First-principles data

DFT (PBEsol) predicts that orthorhombic Ti6HfV2In3 intermetallic (Cmmm) has a unit cell volume of 416.5 Å³ and a number of atoms in the cell of 24.
DFT (r2SCAN) predicts that CsNbF6 (R-3) has a unit-cell volume (hexagonal axes, 24 atoms) of 434.2 Å³ and a volume per atom of 18.09 Å³.
DFT (r2SCAN) predicts that tetragonal BaIrIn5 intermetallic (P4/mmm) has a unit cell volume of 181.4 Å³, a number of atoms in the cell of 7 and a volume per atom of 25.91 Å³.
DFT (r2SCAN) gives LaCoNi (P-6m2) a unit cell volume (Z = 1) of 58.20 Å³ and a volume per atom of 19.40 Å³.